First-principles data

According to r2SCAN meta-GGA, Au2InAl2 in P63/mmc, hexagonal has a λ_dip (reflectance) of 570 nm and a dip reflectivity R_dip of 56 %. According to r2SCAN meta-GGA, Sc3GaC(110) surface in Pm-3m, cubic (terminated by a half layer of Sc over ScGaC) has a work function φ of 2.4 eV. According to r2SCAN meta-GGA, K3SmTb2O6 in C2/m has a volume per atom of 17 Å³ per atom. According to r2SCAN+rVV10, Cs2MgI3Br in Immm has a me* of 0.48 m0. According to HSE06 hybrid DFT, Ti3Au2NiGaAl2 in Amm2, orthorhombic has a volume per atom of 15 Å³ per atom. According to r2SCAN+rVV10, FeSe2(101) with a TiAl(001) overlayer (remark: this method failed a lab check: work of separation) has a work of interfacial separation of 3.33 J/m2. According to perturbation theory (r2SCAN), kawazulite (Bi2Te2Se) has an ε∞ used in AMSET of 19.0. According to HSE06+D3(BJ), As4O2SeS3 in P1, triclinic has a me* of 0.29 m0. At the r2SCAN meta-GGA level, K2ZnF4 in I4/mmm, tetragonal shows a me* of 0.53 m0. According to HSE06 hybrid DFT, K2SI3Br3 in Fmm2, orthorhombic ((001) plane strained biaxially by +0.8%) (remark: doubtful) has a harmonic average of the effective mass of holes over crystal directions of 0.843 m0. At the DFT (PBEsol) level, a neutral vacant copper site in Hf2Cu2Ga in P4/mbm, tetragonal (30-atom simulation cell, with respect to the elemental phases) shows a defect formation enthalpy ΔHf of 1.2 eV. According to r2SCAN meta-GGA, GdAu2Si2 in I4/mmm has a heat of formation of -0.6 eV atom⁻¹. At the r2SCAN meta-GGA level, RbNaMgCl4 in Pnma, orthorhombic shows a volume per atom of 32 Å³ per atom. According to r2SCAN+U, MnTiSnO6 in P42nm, tetragonal has an AFM–PM transition temperature TN of 11 K, a MFA critical temperature Tc of 17 K, a paramagnetic Curie–Weiss temperature of 8.0 K, a spin-wave bandwidth of 4.2 meV, a maximum magnon velocity v_max of 0.67 km s⁻¹ and a magnon velocity (minimum) of 0.55 km s⁻¹. At the r2SCAN meta-GGA level, Ba2La2ZnW2O12 in R-3, rhombohedral shows a dominant Raman mode frequency of 837 cm-1, a % of total integrated Raman intensity in the dominant peak of 24, a Raman scattering efficiency S of the strongest mode of 300 ×10⁻⁹ per cm per sr, a Raman efficiency (total) of 1300 ×10⁻⁹ per cm per sr and a directionally averaged high-frequency permittivity of 4.59. At the r2SCAN meta-GGA level, La5Ir2Sb in I4/mcm shows a net spin moment with SOC of 0.43 μB per formula unit. According to r2SCAN with HSE06 band edges, interstitial hydrogen in Ca2Pt3O8 in R-3m, rhombohedral (reservoirs: phases into which the host would decompose) (remark: further charges may be stable) has a defect formation energy at mid-gap of 1.46 eV. At the r2SCAN meta-GGA level, NaGaSiO4 in P63, hexagonal shows an energy offset between the first and second valence bands of 0.00 eV. At the r2SCAN meta-GGA level, Mg3Ir in P63cm, hexagonal shows a Drude plasma energy ħΩ_p of 4.43 eV, an rms electron group velocity at EF of 6.44 ×10⁵ m/s, a ρ·λ of 17.6 ×10⁻¹⁶ Ω m², a ħω_p,min of 4.39 eV, a largest principal plasma frequency of 4.44 eV and a ρλ along the most favorable axis of 17.0 ×10⁻¹⁶ Ω m². According to MACE-MPA-0 (machine-learned potential), Hf2V3Fe in R-3m, rhombohedral (remark: without LO-TO splitting) has a maximum zone-center phonon frequency (no LO-TO splitting) of 234 cm-1. According to MACE-MPA-0+D3(BJ) (machine-learned potential), a neutral vacant mercury site in CdHgZn2Se4 in P1, triclinic (32-atom simulation cell, with respect to the elemental phases) has a defect formation enthalpy ΔHf of 1.0 eV. According to r2SCAN+rVV10 with HSE06 band edges, a vacant sulfur site in bismuthinite (Bi2S3) in Pnma, orthorhombic (Wyckoff position 4c at (0.21, 0.25, 0.31), growth conditions giving the defect its lowest formation energy) (remark: further charges may be stable) has a defect formation energy at mid-gap of 0.06 eV. At the HSE06 hybrid DFT level, free holes in NdZnAsO in P4/nmm, tetragonal shows a largest ratio of power factor to scattering time at room temperature of 25 ×10¹⁰ W/(m K² s), a largest ratio of power factor to scattering time at 600 K of 53 ×10¹⁰ W/(m K² s) and a largest ratio of power factor to scattering time at 900 K of 76 ×10¹⁰ W/(m K² s). At the HSE06 hybrid DFT level, orthorhombic NiGe (ε_[001] = -1%, uniaxial) shows a lowest Γ-point phonon frequency excluding acoustic modes (imaginary reported as negative) of 108.8 cm-1. At the DFT-LDA level, V4NbC4 in I4/m, tetragonal (remark: doubtful: it includes the strain energy of another functional's geometry) shows a heat of formation of -0.5 eV atom⁻¹. At the HSE06 hybrid DFT level, YInGaAlN4 in Pm, monoclinic (remark: doubtful: it includes the strain energy of another functional's geometry) shows a heat of formation of -0.8 eV atom⁻¹. At the r2SCAN+DMFT at 600 K with a fixed double counting, paramagnetic level, MnGa2 in P4/mmm, tetragonal (double counting: fixed, kelvin: 600) shows a paramagnetic DMFT band gap of 0.0 eV. At the r2SCAN meta-GGA level, Ta8Nb2Pd in C2/m, monoclinic shows a stiffness coefficient c11 of 280 GPa, a stiffness coefficient c12 of 165 GPa, a stiffness coefficient c13 of 161 GPa, a stiffness coefficient c22 of 282 GPa, a stiffness coefficient c23 of 156 GPa and a stiffness coefficient c33 of 280 GPa. At the r2SCAN meta-GGA level, HfFeAl2 in P21/m, monoclinic shows a calculated Eg of 0.0 eV. According to r2SCAN meta-GGA, Sc8In in I4/mmm, tetragonal has a total magnetic moment per atom of 0.0 μ_B/atom. According to r2SCAN + SOC, holes in layered antiperovskite Li7O2Br3 in I4/mmm has a largest ratio of power factor to scattering time at room temperature of 18 ×10¹⁰ W/(m K² s), a largest ratio of power factor to scattering time at 600 K of 36 ×10¹⁰ W/(m K² s) and a largest ratio of power factor to scattering time at 900 K of 39 ×10¹⁰ W/(m K² s). According to r2SCAN meta-GGA, Heusler AgAuZn2(110) surface has a work function φ of 4.7 eV.